| formula | space group | system | theory | Seebeck coefficient at 900 K (doping 1e+18 per cm³) [μV/K] | Seebeck coefficient at 900 K (doping 1e+19 per cm³) [μV/K] | Seebeck coefficient at 900 K (doping 1e+20 per cm³) [μV/K] | Seebeck coefficient at 900 K (doping 1e+21 per cm³) [μV/K] |
|---|---|---|---|---|---|---|---|
| MgTiN2 (magnesium titanium nitride) | R-3m | hole-type charge carriers | HSE06 + SOC | 659 | 466 | 275 | 132 |